DFT results

Crystal, Space group, Case, Method, Remark, Result
(110) BeCN₂ surface, I4̄2d, d_slab = 13.6 Å, HSEsol, -, surface electron affinity 1.76 eV
La₅CeP₆, C2/m, -, r2SCAN+rVV10, -, magnetisation 0.028 T; spin polarisation at Fermi level 79 %
LiSr₂Si₃, Fddd, free holes, r2SCAN + SOC, "The undoped crystal's own electrons and holes change the coefficient by 10 μV/K or more up to 10²⁰ per cm³ at 300 K, up to 10²⁰ at 600 K and up to 10²¹ at 900 K, and the second set's often at heavier doping and lower temperature too. Those values, of which some even have their sign reversed, hang on the gap, and on giving electrons and holes the same relaxation time. r2SCAN usually makes a gap too narrow. HSE06 gives these bands no gap", highest power factor over relaxation time (300 K) 8.2 ×10¹⁰ W/(m K² s); highest power factor over relaxation time (600 K) 12 ×10¹⁰ W/(m K² s); highest power factor over relaxation time (900 K) 6.8 ×10¹⁰ W/(m K² s)
LaPuH₂I₄, P6̄m2, -, r2SCAN+rVV10, -, calculated least direct gap 0.66 eV; calculated band gap with spin-orbit coupling 0.48 eV